Calculated properties

Within HSE06, the O 1s core level of Ca3WO6 in P21/c is found to have a binding energy relative to the valence band maximum of 526.23 eV. The O 1s level in hexagonal lithium peroxide was studied in HSE06, where its binding energy relative to the valence band maximum equals 529.43 eV. Within HSE06, the Sn 3d5/2 core level of Sn3O4 in P21/c is found to have a binding energy relative to the valence band maximum of 482.35 eV. The Si 2p3/2 level in orthorhombic copper metasilicate (CuSiO₃) in Pmma was studied in HSE06, where its binding energy relative to the valence band maximum equals 99.70 eV. Within HSE06, the B 1s core level of Cu2AlBS4 in I-4 is found to have a binding energy relative to the valence band maximum of 189.53 eV. Within r2SCAN, the As 3d level in rhombohedral GeAs₂Te₄ in R3̄m (reference: arsenic, in space group 166) is found to have a binding energy relative to the valence band maximum of 41.74 eV, a core-electron binding energy shift (ΔCEBE) of 0.04 eV, an initial-state term of the binding energy shift ΔE_B of 0.25 eV and a final-state relaxation component of ΔBE of -0.21 eV. The O 1s level in wurtzite beryllium oxide was studied in HSE06, where its binding energy relative to the valence band maximum equals 527.36 eV. Within r2SCAN+U, the La 3d5/2 core level of LaNiIrO6 in P312 is found to have a binding energy relative to the valence band maximum of 829.45 eV. Within r2SCAN, the N 1s level in orthorhombic hafnium zirconium nitride Hf₂ZrN₄ in Cmcm (reference: TiN, in space group 225) is found to have a binding energy relative to the valence band maximum of 395.21 eV, a core-electron binding energy shift (ΔCEBE) of -1.96 eV, an initial-state term of the binding energy shift ΔE_B of -2.36 eV and a final-state relaxation component of ΔBE of 0.40 eV. The Ge 3d5/2 core level of BaGeO3 in P212121 was studied in HSE06, where its binding energy relative to the valence band maximum equals 28.04 eV. Within HSE06, the P 2p3/2 level in α-zinc diphosphide in P4₃2₁2 is found to have a binding energy relative to the valence band maximum of 128.46 eV. The Mg 2p level in brannerite-type magnesium metavanadate (reference: magnesium, in space group 194) was studied in r2SCAN, where its binding energy relative to the valence band maximum equals 48.10 eV, its core-electron binding energy shift (ΔCEBE) equals -1.40 eV, its initial-state term of the binding energy shift ΔE_B equals -3.52 eV and its final-state relaxation component of ΔBE equals 2.12 eV.